DFT results

## CaZnF4 (space group I41/a)
r2SCAN+rVV10 results
volume of the unit cell (24 atoms): 298.8 Å³